ScAg₃ [Pmmn, no. 59] by DFT (r2SCAN) -> phonon energy at which the cumulative resistivity at 77 K reaches 50% of its total 11 meV
LiRh₃ [Imm2, no. 44] by DFT (r2SCAN) -> phonon energy at which the cumulative resistivity at 77 K reaches 50% of its total 17 meV